First-principles data

Task: estimate the the study of a defect in HSE06 (with r2SCAN's lattice and size correction) result for W_{Sn} in Be₂Sn₂As₃P (C2, No. 5).
Answer: HSE06 acceptor ionisation energy of the defect, measured from the top of the valence band 1.13 eV and HSE06 trap depth of the deepest defect level, relative to the nearest band edge 0.25 eV